Computed values

SOGGA predicts that BaSr2LaO4 in Cm has a cell volume V of 279.3 Å³ and a number of atoms in the cell of 16.
AM05 predicts that tetragonal Zr-Ag-Au compound ZrAgAu in I4mm has a cell volume V of 109.1 Å³ and a number of formula units Z of 2.